First-principles data

AuCuLa2 (Pmc21, orthorhombic) was studied in DFT-r2SCAN, where its σ_abs/V for a small spherical nanoparticle in water at λ = 400–700 nm equals 26 μm²/μm³ and its σ_abs/V for a small spherical nanoparticle in water at λ = 700–1350 nm equals 4.6 μm²/μm³.
Within DFT-r2SCAN, Sc4COS2 (P2/m, monoclinic) is found to have a σ_abs/V for a small spherical nanoparticle in water at λ = 400–700 nm of 17 μm²/μm³ and a σ_abs/V for a small spherical nanoparticle in water at λ = 700–1350 nm of 18 μm²/μm³.